Simulation summary

[r2SCAN] Ir2Co3Ca2B4 (space group Fmmm, No. 69): volume of the unit cell (Z = 4) = 534.6 Å³, volume per atom = 12.15 Å³
[HSE06] Pb2Zn3CdO6 (space group C2): cell volume (24 atoms) = 320.4 Å³, volume per atom = 13.35 Å³
[GFN1-xTB (tight binding)] WMo2ReSe8 (space group P-6m2) (remark: doubtful: it relaxed to a cell whose proportions differ from the given one's by over 8%): unit cell volume = 233.6 Å³, number of formula units Z = 1, volume per atom = 19.47 Å³
[PBEsol] PtHf4C4Sn (space group P3m1, No. 156): cell volume (Z = 1) = 172.5 Å³
[PBEsol] MnFe8 (space group I4/mmm): conventional cell volume (Z = 2) = 194.3 Å³
[r2SCAN] AsSO (space group I4/mmm, No. 139): cell volume V (12 atoms) = 179.5 Å³
[GFN1-xTB (tight binding)] Ga5AlP3As3 (space group Pm): cell volume V (Z = 1) = 274.7 Å³
[r2SCAN] fcc Ti: unit cell volume = 69.31 Å³, number of atoms in the cell = 4, volume per atom = 17.33 Å³